Calculated properties

Compound & Method & Remark & Static dielectric constant \\
\hline
amorphous Al₂O₃-SiO₂-B₂O₃ (molar ratio 49.6:42.5:7.9) & r2SCAN meta-GGA & a learned potential made the glass & 6.974 \\
amorphous In92Hf8 oxide & r2SCAN meta-GGA & a learned potential made the glass & 17.102 \\
amorphous In₂O₃/SnO₂-doped ZnO (8.7 mol% In₂O₃ and 8.7 mol% SnO₂) & r2SCAN meta-GGA & a learned potential made the glass & 13.470 \\
amorphous B₃₉H₃₇N₂₄ (ρ = 2.572 g/cm³) & r2SCAN meta-GGA & a learned potential made the glass & 8.099 \\
amorphous In₂O₃-Ga₂O₃-Al₂O₃-SnO₂ (molar ratio 47.8:16.8:12.4:23) & r2SCAN meta-GGA & a learned potential made the glass & 13.759 \\
amorphous C₆H₂₂N₇Si₆₅ (ρ = 2.010 g/cm³) & r2SCAN meta-GGA & a learned potential made the glass & 12.821 \\
amorphous Se₅₈Si₂₃As₁₁Te₈ & r2SCAN meta-GGA & a learned potential made the glass & 6.833 \\
amorphous Ti70Nb30 oxide & r2SCAN meta-GGA & a learned potential made the glass & 25.648 \\
amorphous Si79H21 at 2.191 g/cm³ & r2SCAN meta-GGA & a learned potential made the glass & 13.947 \\
amorphous Lu₂O₃-HfO₂-ZrO₂ (molar ratio 33.3:41.3:25.3) & r2SCAN meta-GGA & a learned potential made the glass & 18.4 \\
amorphous Si93Ti7 oxide & r2SCAN meta-GGA & a learned potential made the glass & 3.892 \\
amorphous Se₄₃Sb₂₂Ge₂₀S₁₅ & r2SCAN meta-GGA & a learned potential made the glass & 17.023 \\
amorphous C₄₂H₃₆Si₂₂ (ρ = 2.080 g/cm³) & r2SCAN meta-GGA & a learned potential made the glass & 6.325 \\
amorphous Al₂O₃-La₂O₃-SiO₂ (molar ratio 30.4:29.6:40) & r2SCAN meta-GGA & a learned potential made the glass & 13.364 \\
amorphous ZrO₂-La₂O₃-Y₂O₃ (molar ratio 69.3:23.5:7.2) & r2SCAN meta-GGA & a learned potential made the glass & 24.543 \\
amorphous Si₀.₆₈Mg₀.₃₂O₀.₇N₀.₆₅ & r2SCAN meta-GGA & a learned potential made the glass & 8.572 \\
amorphous TiO₂-PbO (molar ratio 74:26) & r2SCAN meta-GGA & a learned potential made the glass & 31.9 \\
amorphous Ta₂O₅-Y₂O₃ (molar ratio 91:9) & r2SCAN meta-GGA & a learned potential made the glass & 18.610 \\
amorphous Ge22As20Se29Te29 & r2SCAN meta-GGA & a learned potential made the glass & 13.827 \\
amorphous Ga₂O₃-SnO₂ (molar ratio 80.2:19.8) & r2SCAN meta-GGA & a learned potential made the glass & 11.745 \\
amorphous HfO₂-La₂O₃-Al₂O₃ (molar ratio 68.4:26.3:5.3) & r2SCAN meta-GGA & a learned potential made the glass & 19.506 \\
amorphous Nb₂O₅-doped Ta₂O₅ (9 mol% Nb₂O₅) & r2SCAN meta-GGA & a learned potential made the glass & 18.926 \\
amorphous Sn8Se81S11 & r2SCAN meta-GGA & a learned potential made the glass & 8.318 \\
amorphous Ta₂O₅-Nb₂O₅ (molar ratio 59:41) & r2SCAN meta-GGA & a learned potential made the glass & 20.484 \\
amorphous La₂O₃-Nb₂O₅-Al₂O₃ (molar ratio 46:40:14) & r2SCAN meta-GGA & a learned potential made the glass & 18.971 \\
amorphous Si28Ga10Se62 & r2SCAN meta-GGA & a learned potential made the glass & 7.501 \\
amorphous ZnO-Ga₂O₃-ZrO₂-In₂O₃ (molar ratio 58:14.8:23.7:3.6) & r2SCAN meta-GGA & a learned potential made the glass & 14.199 \\
amorphous SnO₂-GeO₂-ZnO (molar ratio 55:28:17) & r2SCAN meta-GGA & a learned potential made the glass & 12.465 \\
amorphous Ge₃₉Te₂₈Sb₂₃Se₁₀ & r2SCAN meta-GGA & a learned potential made the glass & 34.208 \\
amorphous SiO₂-B₂O₃-Al₂O₃-GeO₂ (molar ratio 39.2:18.2:16.9:25.7) & r2SCAN meta-GGA & a learned potential made the glass & 5.216 \\
amorphous SiO₂-Al₂O₃-B₂O₃-MgO (molar ratio 59:10.2:10.2:20.5) & r2SCAN meta-GGA & a learned potential made the glass & 5.48 \\
amorphous TiO₂-BaO-Nb₂O₅ (molar ratio 60.7:27:12.4) & r2SCAN meta-GGA & a learned potential made the glass & 21.616 \\